Simulation summary

Compound  Symmetry  Case  Theory  Result
La₂Pd₂SiP  No. 187  -  r2SCAN meta-GGA  mean interband ε2 from 800 to 2500 nm 25
full-Heusler ZrCo2Ga  Fm-3m  -1% biaxial strain in the (001) plane  PBEsol+SOC  density of states within about 0.2 eV of the Fermi level 0.519 states/eV per atom; largest spin moment on one atom 0.545 μB; largest orbital moment on one atom, in size 0.014 μB
Ag7In2Ga2  C2/m  -  r2SCAN meta-GGA  field gradient Vzz (In) 10.8 ×10²¹ V/m²; field gradient's asymmetry (In) 0.35; quadrupole coupling size (In) 201 MHz; highest NQR line (In) 33.1 MHz; field gradient Vzz (Ga) -4.97 ×10²¹ V/m²; field gradient's asymmetry (Ga) 0.22
CoAgSn₂  No. 164  -  PET-OMat-S (machine-learned potential)  elastic constant C44 33.40 GPa; Poisson's ratio (Hill average) 0.346; longitudinal speed of sound in a polycrystal 3.686 km/s; transverse speed of sound in a polycrystal 1.790 km/s; elastic Debye temperature 219.4 K